DFT results

When Ga2Ge7 (Pmna) is calculated with r2SCAN meta-GGA, the formation energy is 0.03 eV/atom. We ran r2SCAN meta-GGA on Ti4WIn3 (P4/mmm, #123) (remark: doubtful: it includes the strain energy of another functional's geometry) and found that its formation energy is -0.19 eV/atom. When Na2BeSnF6 (P1, #1) is calculated with r2SCAN meta-GGA, the formation energy is -2.96 eV/atom. When LiReCl6 (C2/m, #12) is calculated with HSE06 hybrid DFT (remark: doubtful: it includes the strain energy of another functional's geometry), the formation energy is -0.94 eV/atom.